Simulation summary

Formula  Symmetry  System  Method  Remark  Result
Ba1 Ca3 Cl1 Sb1 Te2  Immm  -  PBEsol  -  hole conductivity effective mass (directional harmonic mean) 0.276 m0; Voigt–Reuss–Hill shear modulus 19.86 GPa; aggregate Young's modulus Y (VRH) 49.54 GPa; frequency of the highest optical mode at Γ in the computed cell 182.0 cm⁻¹; Hill-averaged Poisson ratio 0.247; polycrystalline longitudinal elastic wave velocity vl 3.748 km s⁻¹
KNb0.5Sb0.5O3/AgTaO3 interface, pseudomorphic on LSAT(001)  -  -  a dielectric-dependent hybrid+SOC  this method failed a lab check: barrier for electrons  ΔEc (AgTaO3 relative to KNb0.5Sb0.5O3) -0.800 eV
O8 Ta2 Zn3  C2/c  -  r2SCAN  -  low-frequency dielectric constant 13.9
Co1 Ir1 Ni1 Rh1  R3m  -  r2SCAN  -  electric field gradient Vzz at Co -1.13 ×10²¹ V/m²; asymmetry parameter of the electric field gradient at Co 0.00; magnitude of e²qQ/h at the Co site 11.4 MHz; frequency of the uppermost Co NQR line 2.45 MHz; electric field gradient Vzz at Ni 1.64 ×10²¹ V/m²; asymmetry parameter of the electric field gradient at Ni 0.00
Mn1 O6 Sb1 Sr1  P312  -  r²SCAN+U  -  magnetic polarization J 0.19 T; degree of spin polarisation at the Fermi energy 100 %
Ag2 Ge1 Mg1 Te4  I-4  -  derived from a search for surface states (r²SCAN)  may differ on a face or cut of like energy; a learned potential puts a cut that couldn't be used 0.06 J/m² lower  surface-to-bulk band gap ratio (semilocal DFT) 80 %
amorphous ZnO-Ga₂O₃-Al₂O₃ (molar ratio 70.1:18.8:11)  -  -  r²SCAN+rVV10  a learned potential made the glass  dens. 4.928 g/cm^3; Young's modulus 97.471 GPa; mean number of nearest neighbours around a cation 4.252; average bond distance 1.916 Å; energy of formation from the elements -1.999 eV per atom
Mg2CdZnSe4  I-42m  -  Boltzmann equation in r²SCAN+rVV10  -  lattice thermal conductivity anisotropy ratio κ_max/κ_min at room temperature (BTE, r2SCAN) 1.21; minimum over directions of the lattice thermal conductivity κl at room temperature from r2SCAN Boltzmann transport 6.27 W/m-K; r2SCAN+vdW average phonon linewidth-to-frequency ratio at room temperature 0.9 %; κl,avg (300 K, phonon BTE, r2SCAN) 7.16 W/m-K
Zr4AuInN2  P-6m2  -  r2SCAN  -  volume 17.0 Å3/atom
Mg2 N2 Sr1  P-3m1  strontium on the magnesium site (Sr_{Mg})  r²SCAN with HSE06 band edges  -  zero-phonon transition energy for electron capture by the q = +1 defect 2.48 eV; Franck-Condon shift dFC for capture of an electron by a center of charge +1 0.49 eV; mean phonon energy Eph for capture of an electron by the +1 charge state 51 meV; lower limit of the Huang-Rhys parameter for electron capture at q = +1 9.7; classical CC-diagram barrier to nonradiative electron trapping by a defect of charge +1 2.01 eV; free-to-bound emission peak (radiative electron capture, initial q = +1) 1.99 eV
Pt5 Zr1  Cmmm  -  SevenNet-0 (machine-learned potential)  -  bulk elastic modulus 204 GPa
Cl5 Pu1 Rb2  Pnma  (100) face, outermost layer Cl, subsurface Cl and 2 Rb, from the bulk band edges  r²SCAN+rVV10  -  surface EA 3.61 eV
C20H36BrCuN4  I-4m2  -  HSE06  -  calculated band-gap energy 4.70 eV
Rb2ErInBr6  P21/c  -  r²SCAN+rVV10  -  avg. Bader vol. (Rb) 29.0 Å^3; avg. Bader vol. (Er) 15.1 Å^3; avg. Bader vol. (In) 30.7 Å^3; avg. Bader vol. (Br) 42.3 Å^3
Pt2 Sn1 Y1  P63/mmc  -  r2SCAN  -  electric field gradient Vzz at Y -3.96 ×10²¹ V/m²; asymmetry parameter of the electric field gradient at Y 0.00; electric field gradient Vzz at Sn 16.8 ×10²¹ V/m²; asymmetry parameter of the electric field gradient at Sn 0.00
Ca3 Cr2 O18 Se6  R-3c  -  r²SCAN+U  -  total magnetic moment per atom 0.21 μ_B/atom
C7H2NBr3  P21/m  -  r²SCAN+rVV10  -  convex hull distance ΔE_hull 328 meV atom⁻¹; E_coh per atom 5.04 eV per atom; crystallographic density Dx 2.71 g/cm^3
As1 Au1 Ba3  C2/m  -  r²SCAN+rVV10  -  nearest-neighbour bond length d(Ba–As) 3.29 Å; nearest-neighbour bond length d(Ba–Au) 3.36 Å
Ac2 Li1 Se6 U1  R3  -  r²SCAN+rVV10 shifted to the HSE06 gap  -  calculated excess of the optical onset over the energy gap 0.29 eV; direct absorption onset at α = 10 μm⁻¹ 2.83 eV; α at 589 nm (direct transitions only) 0.00 per μm; maximum theoretical PV efficiency for a 0.5-micrometer-thick absorber (direct absorption only) 9.5 %
Gd2 Lu1 O7 Sb1  Imma  Gd-155 Moessbauer spectrometry  r2SCAN  -  mean isomer shift δ with respect to a source in SmPd3 0.60 mm/s
At3 Br4 Rb8  C2/m  -  r²SCAN+rVV10  -  volume 49.1 Å3/atom
Al2 As3 In4 P3  Pmm2  neutral indium-site vacancy (V_{In}) (site 4 of 4), supercell size: 24 atoms  HSE06  -  calculated largest gap near EF 0.518 eV; calculated energy gap between occupied and unoccupied states 0.000 eV
CuAu-ordered InGaP2  P-4m2  -  BSE on r²SCAN  -  linear dichroism at the P 1s absorption edge 0.06 Mb; BSE depth of the lowest-energy P K-edge XAS peak below the CBM -0.9 eV
CdSiP2  I-42d  P on Cd's site  HSE06  -  emission bandwidth at room temperature for hole capture by a center of charge 0 0.39 eV